## orthorhombic FrY2F7 [Cmmm]
r2SCAN results
electron effective mass: 0.53 electron masses

## tetragonal Li2MnCl4 [I-4]
sX-LDA results
electron effective mass: 0.45 electron masses

## triclinic C17H26N2O9 [P1]
r2SCAN+rVV10 results
electron effective mass: 14.00 electron masses

## tetragonal LaSe2 (lanthanum diselenide) [P4bm]
r2SCAN+rVV10 results
electron effective mass: 0.41 electron masses

## RbAgO2 [Cmcm]
r2SCAN results
electron effective mass: 1.50 electron masses

## trigonal Zr2SnS2Se4 [P3m1]
rev-vdW-DF2 results
remark: doubtful: the gap is so narrow that the bands may be inverted
electron effective mass: 0.45 electron masses

## rhombohedral NaAgSr2Cl6 [R3]
r2SCAN+rVV10 results
electron effective mass: 0.46 electron masses

## orthorhombic RbSn3As3 [Pnma]
r2SCAN+rVV10 results
electron effective mass: 0.31 electron masses

## monoclinic Tl3TmBi2Te6 [C2/m]
r2SCAN+rVV10 results
electron effective mass: 0.26 electron masses

## BiCdO2Cl [P21/m]
r2SCAN+rVV10 results
electron effective mass: 0.70 electron masses

## ZrS2 [R-3m], sheet, 2 layers
HISS results
electron effective mass: 0.48 electron masses

## monoclinic BaSr2IrO6 [P21/c]
r2SCAN results
electron effective mass: 5.30 electron masses

## Ba(BF4)(PF6) [P-62m]
r2SCAN results
electron effective mass: 0.66 electron masses

## monoclinic Ag3OF [P21/c]
r2SCAN results
electron effective mass: 1.10 electron masses

## rhombohedral Ni2FeAsO6 [R3]
r2SCAN+U results
electron effective mass: 12.00 electron masses

## YLiO2 [P63/mmc]
LDA results
electron effective mass: 0.51 electron masses

## Zn2SeTe [I-42m]
PBEsol results
electron effective mass: 0.08 electron masses

## orthorhombic Fr3NaBrCl3 [Amm2]
r2SCAN results
electron effective mass: 0.39 electron masses

## triclinic C8H10F2N6O3 [P-1]
r2SCAN+rVV10 results
electron effective mass: 2.70 electron masses

## orthorhombic CH4N2Te [Pnma]
OFR2 results
electron effective mass: 1.23 electron masses

## orthorhombic CsTlTaSI5 [Imm2]
PBEsol results
remark: doubtful
electron effective mass: 0.70 electron masses

## monoclinic PbGe2Br6 [C2/m]
rev-vdW-DF2 results
electron effective mass: 0.39 electron masses

## magnesite (MgCO3) [R-3c], +1.5% biaxial strain in the (0001) plane
LDA results
electron effective mass: 1.20 electron masses

## monoclinic KSmSiSe4 [P21]
r2SCAN+rVV10 results
electron effective mass: 1.20 electron masses